First-principles data

cubic Ti₄Rh₇Si₆ [Im3̄m, cubic] | isotropic Eliashberg theory in r²SCAN | superconducting temperature by isotropic Eliashberg theory in r2SCAN, with any correction for spin-orbit coupling 0.0 K
trigonal La₆Rh₂Ag [P3̄1m, trigonal] | isotropic Eliashberg theory in r²SCAN | superconducting temperature by isotropic Eliashberg theory in r2SCAN, with any correction for spin-orbit coupling 3.0 K